Calculations on AgLiSc2S4 in Ima2, orthorhombic with r2SCAN yield a unit cell volume of 603.1 Å³, a number of atoms in the cell of 32 and a volume per atom of 18.85 Å³. With PBEsol, we obtain for SnZn5Se4Te2 in Pmm2, orthorhombic a unit cell volume (12 atoms) of 257.7 Å³. With LDA, we obtain for cubic CsPbF3 in Pm-3m a unit cell volume (5 atoms) of 104.1 Å³ and a volume per atom of 20.82 Å³. With PBEsol, we obtain for Al2LuLaO6 in R32, rhombohedral a unit cell volume (hexagonal axes, 30 atoms) of 313.9 Å³. With LDA, we obtain for In5Br3I2 in C2/m, monoclinic a unit cell volume (20 atoms) of 686.8 Å³ and a volume per atom of 34.34 Å³. Calculations on Al2PtNd in Cmcm, orthorhombic with r2SCAN yield a unit cell volume of 327.0 Å³, a number of atoms in the cell of 16 and a volume per atom of 20.44 Å³. Calculations on Ag2FeSnSe2S2 in Pc with PET-OMat-S (machine-learned potential) (remark: not the ground state) yield a unit cell volume of 398.7 Å³ and a number of atoms in the cell of 16. Calculations on Sn3Mg5Rb2 in I4/mmm, tetragonal with PET-OMAD-S (machine-learned potential) yield a unit cell volume (Z = 2) of 591.2 Å³ and a volume per atom of 29.56 Å³. With r2SCAN, we obtain for RbYS2 in R-3m a unit cell volume (hexagonal axes, 12 atoms) of 328.8 Å³. Calculations on Al2Ge4O9 in R3, rhombohedral with HSE06 yield a unit cell volume (hexagonal axes, Z = 3) of 589.9 Å³ and a volume per atom of 13.11 Å³. With r2SCAN, we obtain for AgBi3Ge6O18 in P1 a unit cell volume of 420.3 Å³ and a number of formula units Z of 1. With PBEsol, we obtain for RuNb2 in P-3m1, trigonal a unit cell volume of 96.02 Å³, a number of atoms in the cell of 6 and a volume per atom of 16.00 Å³. Calculations on Ga3PtSr in Cmcm, orthorhombic with r2SCAN yield a unit cell volume of 402.6 Å³ and a number of atoms in the cell of 20. Calculations on Rb2HgTe2O6 in R-3m, rhombohedral with r²SCAN+rVV10 yield a unit cell volume (hexagonal axes, Z = 3) of 620.4 Å³. With OFR2, we obtain for CaSnTe2 in P4/mmm a unit cell volume of 125.6 Å³ and a number of formula units Z of 1. With HSEsol, we obtain for Sm8Cs8Ge7SiSe32 in P1, triclinic a unit cell volume of 1727 Å³, a number of atoms in the cell of 56 and a volume per atom of 30.84 Å³.